Calculated properties

With r2SCAN, we obtain for a (102) slab of ordered Mg0.25Hg0.25Zn0.5S (space group I-42m, #121) (top layer MgHgZn2S4, then MgHgZn2S4) a surface energy γ of 0.48 J m-2.
Calculations on a (211) slab of Mo2GaB2 (space group P4/mbm, #127) with r2SCAN yield a surface energy γ of 2.27 J m-2.
Calculations on the (101) surface of Eu2In (space group Pnma) (ending in Eu over In and 2 Eu) with r2SCAN yield a surface energy γ of 0.67 J m-2.
Calculations on a (010) slab of ScNb2O6 (space group P2_1/c, #14) (film thickness 9.5 Å) with MS-PBEl (remark: doubtful: it includes the strain energy of another functional's geometry) yield a surface energy γ of 0.67 J m-2.
Calculations on a (010) slab of Ti3PtC (space group Cmcm, #63) with r2SCAN yield a surface energy γ of 2.27 J m-2.
Calculations on a (01-18) slab of YB (space group R-3m, #166) with r2SCAN+D4 yield a surface energy γ of 1.27 J m-2.
With r2SCAN+rVV10, we obtain for a (11-1) slab of ZnGeSb2 (space group P2_1/c, #14) (remark: perhaps lowered by a distortion) a surface energy γ of 0.45 J m-2.
With r2SCAN, we obtain for the (101) surface of SrCaSi3 (space group Cmcm) a surface energy γ of 0.65 J m-2.